SnHfSrS4 (space group Pnma, #62) by r2SCAN+rVV10 -> magnetic moment 0.00 μB/formula unit
In5Ga2Al5TeS17 (space group P1) by HSE -> total magnetic moment per formula unit 0.00 μB
Ac2SbP (space group P63/mmc, #194) by r2SCAN+rVV10 -> magnetic moment 0.00 μB/formula unit
SnIrCoMn (space group Pmmm, #47) by LDA (remark: another spin order may be lower) -> total magnetic moment 4.16 μB/formula unit
G-phase Ni16Hf6Ge7 by r²SCAN -> total spin moment 0.00 μB per formula unit
Nb3AlO9 (space group C2/c, #15) by r²SCAN -> net moment per formula unit 0.00 μB
W7GeSi4 (space group P4/nmm, #129) by r²SCAN -> magnetic moment 0.00 μB per formula unit
NbScGe (space group I4/mmm, #139) by r²SCAN -> net magnetic moment 0.00 μB per formula unit
Bi2Ba4O (space group I4/mmm, #139) by r2SCAN+rVV10 -> total magnetic moment 0.00 μB per formula unit
FeMoV2 (space group F-43m, #216) by WC (remark: another spin order may be lower) -> total spin moment 0.55 μB per formula unit
Co3TaZr2 (space group Cm, #8) by WC (remark: another spin order may be lower) -> magnetic moment per formula unit 0.96 μB
Fe2ZnSe4 (space group Fd-3m, #227) by GGA-PBE (remark: not the ground state) -> total spin moment 2.00 μB/formula unit